Calculated properties

potassium cerium silver sulfide (K₂CeAg₂S₄) (C2/m, monoclinic), under uniaxial strain of -4.5% in the [001] direction by r2SCAN meta-GGA → distance from cerium to the furthest atom in its first coordination sphere 2.776 angstrom, average transverse strain 1.152 %